First-principles data

Fe5Co3Ni2 [#166], double counting: fixed, bands: pbesol, kelvin: 600 by PBEsol+DMFT at 600 K with a fixed double counting => smaller of the magnetic-ion shares of the valence and conduction band edge states in DMFT, taken as 0 when no gap exists or a wide band sets it 0.00 %, DMFT average long-lived local moment per Fe atom 2.46 μB
Ni6AlGe [#123], double counting: following, bands: r2scan, kelvin: 600 by r2SCAN+DMFT at 600 K => smaller of the magnetic-ion shares of the valence and conduction band edge states in DMFT, taken as 0 when no gap exists or a wide band sets it 0.00 %
C14 NbCo2 by PBEsol+DMFT at 600 K with a fixed double counting => smaller of the magnetic-ion shares of the valence and conduction band edge states in DMFT, taken as 0 when no gap exists or a wide band sets it 0.00 %
Mn2ZnGa [#123] by PBEsol+DMFT at 600 K with a fixed double counting => smaller of the magnetic-ion shares of the valence and conduction band edge states in DMFT, taken as 0 when no gap exists or a wide band sets it 0.00 %
MnGaB [#63], double counting: fixed, bands: pbesol, kelvin: 600 by PBEsol+DMFT at 600 K with a fixed double counting => smaller of the magnetic-ion shares of the valence and conduction band edge states in DMFT, taken as 0 when no gap exists or a wide band sets it 0.00 %, DMFT average long-lived local moment per Mn atom 1.55 μB
CuTiSe2 [Cm], double counting: fixed, bands: r2scan, kelvin: 600 by r2SCAN+DMFT at 600 K with a fixed double counting => smaller of the magnetic-ion shares of the valence and conduction band edge states in DMFT, taken as 0 when no gap exists or a wide band sets it 0.00 %
MnZrO3 [#161], double counting: following, bands: pbesol, kelvin: 600 by PBEsol+DMFT at 600 K => smaller of the magnetic-ion shares of the valence and conduction band edge states in DMFT, taken as 0 when no gap exists or a wide band sets it 3 %, DMFT average long-lived local moment per Mn atom 4.83 μB
ZrTa2C3 [#71] by r2SCAN+DMFT at 600 K with a fixed double counting => smaller of the magnetic-ion shares of the valence and conduction band edge states in DMFT, taken as 0 when no gap exists or a wide band sets it 0.00 %